Simulation summary

* Ce2InPd2 (No. 127): r2SCAN cohesive energy (E_coh) 4.51 eV/atom, density ρ 8.57 g/cc
* AsSr2 (No. 225): r2SCAN+rVV10 cohesive energy (E_coh) 3.39 eV/atom, density ρ 4.11 g/cc
* AsCaH (No. 11): AFQMC cohesive energy (E_coh) 3.128 eV/atom
* BaTlSCl (R3m): AFQMC cohesive energy (E_coh) 3.947 eV/atom